{"formula": "LaAgBiO", "sg": "P4/nmm", "xc": "r²SCAN", "V_zz at the Bi nucleus [×10²¹ V/m²]": -38.9, "η of the EFG at Bi": 0.00, "size of the Bi NMR quadrupolar coupling C_Q [MHz]": 397, "highest NQR transition frequency for Bi [MHz]": 66.1, "V_zz at the O nucleus [×10²¹ V/m²]": 0.36, "η of the EFG at O": 0.00}